Compound & Space group & Theory & Result \\
\hline
Tl4PoSe4 & C2/m & r²SCAN+rVV10 shifted to the HSE06 gap & long-wavelength refractive index 4.00; optical dielectric constant 16.0; real refractive index (589 nm) 5.70; zero-frequency electronic birefringence Δn(0) 0.079; Δn(589 nm) 0.575; direct optical absorption onset E_onset at 1 μm⁻¹ 1.23 eV \\
AgBa4F10 & R-3m & r²SCAN shifted to the HSE06 gap & long-wavelength refractive index 1.61; optical dielectric constant 2.59; real refractive index (589 nm) 1.77; zero-frequency electronic birefringence Δn(0) 0.051; Δn(589 nm) 0.262; direct optical absorption onset E_onset at 1 μm⁻¹ 1.98 eV \\
Cr2FeKO8 & P-3 & r²SCAN+U shifted to the HSE06 gap & long-wavelength refractive index 2.12; optical dielectric constant 4.49; real refractive index (589 nm) 2.24; zero-frequency electronic birefringence Δn(0) 0.008; Δn(589 nm) 0.010; Abbe number 11 \\
GaCu2TbSr2O7 & Ima2 & r²SCAN shifted to the HSE06 gap & long-wavelength refractive index 2.11; optical dielectric constant 4.45; real refractive index (589 nm) 2.23; zero-frequency electronic birefringence Δn(0) 0.314; Δn(589 nm) 0.440; Abbe number 9.9 \\